First-principles data

Formula  Space group  Theory  r2SCAN band gap with spin-orbit coupling [eV]
C18H15NO5  Cc  r2SCAN+SOC  3.23
tetragonal perovskite potassium niobate  -  r2SCAN+SOC  2.00
K2ZnSiTe4  I-42m, tetragonal  r2SCAN+SOC  1.05
KAs4O6(N3)  P6/mmm, hexagonal  r2SCAN+SOC  3.35
SnGeO3  C2/c, monoclinic  r2SCAN+SOC  1.75
cubic cesium silver indium chloride  -  r2SCAN+SOC  1.54
NaLiScCl5  C2/c, monoclinic  r2SCAN+SOC  4.13
K2Hg2TeO6  C2/m  r2SCAN+SOC  1.00